Calculated properties

With r2SCAN+U, we obtain for Sr3Fe2HfO9 (space group P-3m1) a volume per atom of 12.2 A^3/atom.

Calculations on trigonal CsY(SeO₄)₂ (space group P3̄m1) with r2SCAN yield a volume per atom of 20.2 A^3/atom.

With r2SCAN, we obtain for PtGeSe (space group Pca21) a maximum TSM electromechanical coupling k² of 0.3 %, a highest transverse thin-film piezoelectric coefficient e_31,f of 0.34 C/m² and a highest figure of merit for piezoelectric energy harvesting of 0.5 GPa.

Calculations on SnSe (space group R3m) with r2SCAN+rVV10 yield a computed VBM–CBM gap of 0.17 eV. When SnSe (phase not stated) is measured, the band gap is 0.9 eV (indirect, bulk).

Calculations on the (109) face of orthorhombic Ti₂NiB₃ (space group Pmmm) (non-spin-polarized) with r2SCAN yield a work function of 4.45 eV.

With r2SCAN, we obtain for the (123̄0) face of β-Ge₃N₄ an E_surf of 2.02 J m⁻².

With r2SCAN, we obtain for tetragonal Ti₅Zn₄Ga (space group P4/mmm) an elastic stiffness constant C11 of 208 GPa, an elastic stiffness constant C12 of 51.1 GPa, an elastic stiffness constant C13 of 92.3 GPa, an elastic stiffness constant C33 of 170 GPa, an elastic stiffness constant C44 of 110 GPa and an elastic stiffness constant C66 of 46.0 GPa.

With r2SCAN, we obtain for a neutral Mg vacancy defect in orthorhombic MgB₂C₂ (space group Cmce) (at (0, 0.22, 0.49), Wyckoff 8f, μ_Mg at the Mg-rich limit) a formation enthalpy of 2.82 eV.

With r2SCAN, we obtain for cubic ZrRuIrIn (space group F4̄3m) a volume per atom of 16.9 A^3/atom.

With r2SCAN+rVV10 with HSE06 band edges, we obtain for In on Se's site in In2Se3 (space group Cc) (site 4a at 0.12 0.42 0.35, in the growth that favours it most) (remark: further charges may be stable) a defect formation energy at the valence band maximum (q = +3) of 0.04 eV, a defect formation energy at the valence band maximum (q = +2) of 0.09 eV, a defect formation energy at the valence band maximum (q = +1) of 0.28 eV, a defect formation energy at the valence band maximum (q = -1) of 3.01 eV and a defect formation energy at the valence band maximum (q = -2) of 5.42 eV.

Calculations on conduction-band electrons in In₂Te₅(I) with HSE06 + SOC yield a Seebeck coefficient (1e+18 cm⁻³ doping, 600 K) of -524 uV/K, a Seebeck coefficient (1e+19 cm⁻³ doping, 600 K) of -329 uV/K, a Seebeck coefficient (1e+20 cm⁻³ doping, 600 K) of -154 uV/K and a Seebeck coefficient (1e+21 cm⁻³ doping, 600 K) of -44 uV/K.

With r2SCAN with HSE06 band edges, we obtain for Cl on O's site in SbO2F (space group Cc) (site 4a at 0.07 0.08 0.75, in equilibrium with the phases into which the crystal would decompose) (remark: further charges may be stable) a defect formation energy at the valence band maximum (q = +1) of 0.32 eV and a defect formation energy at the valence band maximum (q = -1) of 7.28 eV.